Calculated properties

Ta2Nb3B6 (Cmmm) was studied in r²SCAN, where its ħω_p (intraband, unscreened) equals 5.11 eV, its lowest of the three principal unscreened plasma energies equals 4.84 eV, its lowest-energy plasmon equals 22.91 eV, its LSPR quality factor −ε′/ε″ (λ = 633 nm) equals 0.02, its fraction of incident sunlight absorbed by an opaque specimen equals 41 % and its T_lum (film thickness 10 nm) equals 24 %.
Within r²SCAN, silver indium molybdate (AgInMo₂O₈) (P3̄m1) is found to have an E above hull of 27 meV atom⁻¹, an atomization energy per atom of 5.08 eV/atom and a theoretical density of 4.70 g cm⁻³.
Within r²SCAN+U, LaCu7O12 (Im-3) is found to have a largest atomic magnetic moment of 0.84 μ_B, a magnetization of 0.00 T and an energetic preference for ferromagnetism over the lowest-lying alternative ordering of -217 meV per magnetic atom.
Sc₅CCl₈ (C2/m) was studied in r²SCAN (remark: metallic, and in good metals electrons carry most of the heat), where its bulk modulus divided by modulus of rigidity equals 1.39, its longitudinal acoustic velocity equals 4.96 km/s, its shear wave velocity equals 3.01 km/s, its mean sound speed equals 3.32 km/s, its θ_Debye equals 358 K and its κ_min equals 0.80 W m-1 K-1.
TaNbRhPt (Pmmm) was studied in r²SCAN, where its L* equals 83, its a* equals -2, its yellowness (b*) equals 4 and its CIELAB chroma equals 4.
Within r²SCAN, Er₃CuSnS₇ (P6₃) (remark: 4f levels left out) is found to have a theoretical bandgap energy of 1.79 eV.
Within MS0, a chlorine-for-tellurium substitution (6-fold site) in Nb₃Te₄ (P6₃/m) (1 in 16) is found to have a D(E) averaged from about 0.4 eV below to about 0.4 eV above EF of 0.379 states/eV per atom.
Within r²SCAN+rVV10, the (0001) face of hexagonal trisodium bismuthide (P6₃/mmc) (top layer Na, then NaBi) is found to have a direction-averaged surface stress (tensile positive) of 0.4 N/m.
Zr₆WIr₅ (Immm) was studied in r²SCAN, where its real part ε1 of the complex permittivity for 633 nm light equals -1.3 and its imaginary dielectric function ε2(633 nm) equals 23.
VTc(110) on top of Ca₂Nb₂O₇(110) was studied in r²SCAN+rVV10 (remark: this method failed a lab check: work of separation), where its ideal work of separation equals 1.19 J m-2.
Within HSE, KLiCrO₄ (I4̄) is found to have a theoretical smallest direct gap of 4.675 eV.
CsAlP2Se2S5 (C2) was studied in r²SCAN+rVV10, where its hole effective mass at 20° from [101̄] equals 1.7 m_e, its mh* (∥ b) equals 2.7 m_e and its hole effective mass at 6° from [101] equals 3.2 m_e.